formula, space group, method, remark, result
ordered W0.5Mo0.5, P-1, DFT (r2SCAN), -, stiffness matrix element C11 495 GPa; stiffness matrix element C12 201 GPa; stiffness matrix element C13 189 GPa; stiffness matrix element C22 472 GPa; stiffness matrix element C23 217 GPa; stiffness matrix element C33 481 GPa
Ta3S5, P1, DFT (r2SCAN), -, stiffness matrix element C45 -1.0 GPa; stiffness matrix element C46 -0.6 GPa; stiffness matrix element C56 10.6 GPa
Ca2Ni4GeSi, P-3m1, DFT (r2SCAN), -, stiffness matrix element C11 216 GPa; stiffness matrix element C12 82.9 GPa; stiffness matrix element C13 27.2 GPa; stiffness matrix element C33 118 GPa; stiffness matrix element C44 21.1 GPa; stiffness matrix element C14 0.7 GPa
SrAg2Te2, P-3m1, r2SCAN+rVV10, elastically unstable, stiffness matrix element C11 69.0 GPa; stiffness matrix element C12 37.8 GPa; stiffness matrix element C13 33.4 GPa; stiffness matrix element C33 68.5 GPa; stiffness matrix element C44 -8.6 GPa; stiffness matrix element C14 -4.6 GPa
PaO(AsO4), C2/c, DFT (r2SCAN), -, stiffness matrix element C44 12.9 GPa; stiffness matrix element C55 73.7 GPa; stiffness matrix element C66 24.4 GPa; stiffness matrix element C15 36.2 GPa; stiffness matrix element C25 4.7 GPa; stiffness matrix element C35 -34.5 GPa
TiNbCo, Cmcm, DFT (r2SCAN), -, stiffness matrix element C44 94.7 GPa; stiffness matrix element C55 86.5 GPa; stiffness matrix element C66 94.6 GPa
C15 TaCo2, -, DFT (r2SCAN), -, stiffness matrix element C11 332 GPa; stiffness matrix element C12 177 GPa; stiffness matrix element C44 121 GPa
C22H15Cl2O6P, P1, r2SCAN+rVV10, -, stiffness matrix element C45 -1.2 GPa; stiffness matrix element C46 0.4 GPa; stiffness matrix element C56 -2.5 GPa
InTe5, Cm, r2SCAN+rVV10, -, stiffness matrix element C46 1.0 GPa
Cm6TeO12, R-3, DFT (r2SCAN), -, stiffness matrix element C11 223 GPa; stiffness matrix element C12 110 GPa; stiffness matrix element C13 89.0 GPa; stiffness matrix element C33 227 GPa; stiffness matrix element C44 62.8 GPa; stiffness matrix element C14 -2.2 GPa
Y4Sb3Se, Cmmm, r2SCAN+rVV10, -, stiffness matrix element C44 31.0 GPa; stiffness matrix element C55 73.8 GPa; stiffness matrix element C66 30.4 GPa
Ti2Ni2Cu3, C2/m, DFT (r2SCAN), -, stiffness matrix element C11 263 GPa; stiffness matrix element C12 144 GPa; stiffness matrix element C13 110 GPa; stiffness matrix element C22 216 GPa; stiffness matrix element C23 172 GPa; stiffness matrix element C33 217 GPa
Ba3Mg2Bi4, C2/m, r2SCAN+rVV10, -, stiffness matrix element C44 24.9 GPa; stiffness matrix element C55 22.1 GPa; stiffness matrix element C66 18.0 GPa; stiffness matrix element C15 4.4 GPa; stiffness matrix element C25 -1.9 GPa; stiffness matrix element C35 2.8 GPa
GaBO3, Pnma, DFT (r2SCAN), -, stiffness matrix element C11 289 GPa; stiffness matrix element C12 115 GPa; stiffness matrix element C13 143 GPa; stiffness matrix element C22 354 GPa; stiffness matrix element C23 166 GPa; stiffness matrix element C33 356 GPa
CaMgPd2Si2, P-3m1, DFT (r2SCAN), -, stiffness matrix element C11 184 GPa; stiffness matrix element C12 75.2 GPa; stiffness matrix element C13 45.5 GPa; stiffness matrix element C33 115 GPa; stiffness matrix element C44 30.9 GPa; stiffness matrix element C14 12.2 GPa
C26H32N4O8Zn, P-1, r2SCAN+rVV10, -, stiffness matrix element C45 -2.2 GPa; stiffness matrix element C46 5.2 GPa; stiffness matrix element C56 -2.6 GPa
SmAuGe, P63mc, DFT (r2SCAN), -, stiffness matrix element C11 186 GPa; stiffness matrix element C12 84.0 GPa; stiffness matrix element C13 72.1 GPa; stiffness matrix element C33 92.1 GPa; stiffness matrix element C44 53.9 GPa
TiTaN, Pnma, DFT (r2SCAN), -, stiffness matrix element C11 375 GPa; stiffness matrix element C12 207 GPa; stiffness matrix element C13 128 GPa; stiffness matrix element C22 318 GPa; stiffness matrix element C23 136 GPa; stiffness matrix element C33 478 GPa
LiMnVO4, Cmcm, r2SCAN+U, -, stiffness matrix element C11 195 GPa; stiffness matrix element C12 54.9 GPa; stiffness matrix element C13 53.9 GPa; stiffness matrix element C22 179 GPa; stiffness matrix element C23 72.3 GPa; stiffness matrix element C33 166 GPa
Nd2Ta2O7Cl2, C2/m, DFT (r2SCAN), -, stiffness matrix element C11 191 GPa; stiffness matrix element C12 68.1 GPa; stiffness matrix element C13 113 GPa; stiffness matrix element C22 337 GPa; stiffness matrix element C23 94.1 GPa; stiffness matrix element C33 246 GPa
Zr6Pt2P, P-62m, DFT (r2SCAN), -, stiffness matrix element C11 179 GPa; stiffness matrix element C12 151 GPa; stiffness matrix element C13 119 GPa; stiffness matrix element C33 175 GPa; stiffness matrix element C44 45.4 GPa
ordered Hf0.5Ti0.5Pt, Amm2, DFT (r2SCAN), -, stiffness matrix element C11 307 GPa; stiffness matrix element C12 172 GPa; stiffness matrix element C13 157 GPa; stiffness matrix element C22 206 GPa; stiffness matrix element C23 126 GPa; stiffness matrix element C33 317 GPa
MgNiCo3O8, R-3m, r2SCAN+U, -, stiffness matrix element C11 279 GPa; stiffness matrix element C12 105 GPa; stiffness matrix element C13 47.2 GPa; stiffness matrix element C33 131 GPa; stiffness matrix element C44 43.8 GPa; stiffness matrix element C14 5.2 GPa
BaP4Te2, Pnma, r2SCAN+rVV10, -, stiffness matrix element C11 63.6 GPa; stiffness matrix element C12 16.0 GPa; stiffness matrix element C13 18.6 GPa; stiffness matrix element C22 122 GPa; stiffness matrix element C23 15.5 GPa; stiffness matrix element C33 49.4 GPa